DFT results

Crystal; Symmetry; Case; observed; Theory; Result
CuO; I4/m; -; -; r2SCAN; ΔE to next VB (same spin) 0.15 eV
orthorhombic SnHgAg2Te2S2; Fmm2, orthorhombic; hole carriers; -; HSE06 with spin–orbit coupling; "thermopower S with 1e+18 carriers/cm³ at 900 K -66 μV K⁻¹; thermopower S with 1e+19 carriers/cm³ at 900 K 152 μV K⁻¹; thermopower S with 1e+20 carriers/cm³ at 900 K 296 μV K⁻¹; thermopower S with 1e+21 carriers/cm³ at 900 K 117 μV K⁻¹"
tetragonal AGGS; I-4, tetragonal; -; AgGaGeS4 (Fdd2): band gap = 2.8 eV; DD-r²SCANH; theoretical Eg^dir 3.693 eV
monoclinic AlMg11Ca; C2/m, monoclinic; -; -; r2SCAN; bulk modulus B 39 GPa
PtBr4; P2/c; -; -; r²SCAN with spin–orbit coupling; "spin-splitting energy ΔE (VB) 0.00 meV; spin-splitting parameter α of the valence band 0.00 eV Å; conduction-band spin splitting Δc 0.00 meV; CB spin-splitting coefficient α 0.00 eV Å"
monoclinic manganese(II) thiocyanate; C2/m, monoclinic; -; -; r²SCAN+rVV10; specific isochoric heat capacity cv at T = 298 K 0.758 J/(g K)
B2 cobalt monosilicide; -; -0.5% uniaxial deformation along [111]; -; PET-OMat-S (machine-learned potential); "energy relative to the unstrained structure 0.201 meV atom⁻¹; uniaxial normal stress (compression negative) -1.157 GPa"
RbNbO(P2O7); P21/c; -; -; HSE06; theoretical electronic band gap 5.13 eV
monoclinic Nd2PrCs3Te6; C2/m, monoclinic; -; -; r²SCAN+rVV10; electron effective mass m* 0.47 m₀
CdBeS2; Pna21; Li on Be's site, in the growth that favours it most; -; r²SCAN with HSE06 band edges; defect formation energy E^f for a mid-gap Fermi level 0.08 eV
monoclinic TiSc2Na2S6; C2/m, monoclinic; -; -; r2SCAN; "Sc 3d orbital occupancy per atom 1.6; Ti 3d orbital occupancy per atom 2.5; S 3p orbital occupancy per atom 4.8; occupied S 3p band center relative to the valence band maximum -2.25 eV"
NaCu2AsSe4; I-42m; -; -; r2SCAN; ΔEf -0.38 eV per atom
Mo (110) (Im-3m) grown on InSe (0001) (P6_3/mmc); -; -; -; r²SCAN+rVV10; "minimum distance across the interface d_min 2.50 Å; interface dipole Δ -0.59 eV"
Ca2Rh4CuSb3; P-4m2; -; -; r2SCAN; "Ca 3d projected DOS at the Fermi level (states/eV per Ca atom) 0.35; Rh 4d projected DOS at the Fermi level (states/eV per Rh atom) 0.61; Cu 3d projected DOS at the Fermi level (states/eV per Cu atom) 0.19; Sb 5s projected DOS at the Fermi level (states/eV per Sb atom) 0.038; Sb 5p projected DOS at the Fermi level (states/eV per Sb atom) 0.53"
ZrNiAl-type AlPdHo; -; -; -; r2SCAN; ΔEf -0.92 eV per atom
triclinic Ti2O9P2; P-1, triclinic; vacant Ti site (Va_Ti), Wyckoff position 2i (0.14, 0.38, 0.31), at the chemical potential limit that most favours the defect; -; r²SCAN with HSE06 band edges; "energy of formation for net charge +2 with the electron chemical potential at the VBM 2.44 eV; energy of formation for net charge +1 with the electron chemical potential at the VBM 3.60 eV; energy of formation for net charge -1 with the electron chemical potential at the VBM 8.36 eV; energy of formation for net charge -2 with the electron chemical potential at the VBM 10.94 eV; energy of formation for net charge -3 with the electron chemical potential at the VBM 14.23 eV; energy of formation for net charge -4 with the electron chemical potential at the VBM 17.73 eV"
trigonal Na2K3RbAs2; P3m1, trigonal; [11-20] axis strained by -3%, remaining dimensions unchanged; -; HSE06; "mean NN distance 3.258 Å; smallest first-neighbour distance of arsenic 3.018 Å; distance from As to its farthest first-shell neighbor 3.113 Å"
triclinic SnCuF6; P-1, triclinic; -; -; r2SCAN; ΔE to next VB (same spin) 0.80 eV
triclinic C12H12F4O8Zn; P-1, triclinic; negative charge carriers (e⁻); -; HSE06 with spin–orbit coupling; "thermopower S with 1e+18 carriers/cm³ at 300 K -663 μV K⁻¹; thermopower S with 1e+19 carriers/cm³ at 300 K -465 μV K⁻¹; thermopower S with 1e+20 carriers/cm³ at 300 K -268 μV K⁻¹; thermopower S with 1e+21 carriers/cm³ at 300 K -74 μV K⁻¹"
gamma-Y2Si2O7; P21/c; interstitial O; -; r²SCAN with HSE06 band edges; "ZPL of the conduction-band-to-defect transition (initial charge state 0) 3.76 eV; classical electron capture barrier for charge state 0 0.00 eV"
orthorhombic AlAgZr; Amm2, orthorhombic; -; -; r2SCAN; N(E) within ~0.4 eV of EF 0.608 states/eV per atom
tetragonal BiLa4S7; P-4m2, tetragonal; -; -; HSE06; N(E) within ~0.4 eV of EF 0.194 states/eV per atom
Cu3Pt4O12; Im-3; -; -; HSE06; max abs(m) in Cu atomic spheres 0.55 μ_B
LiBaAlF6; P21/c; -; -; r2SCAN; bulk modulus B 43 GPa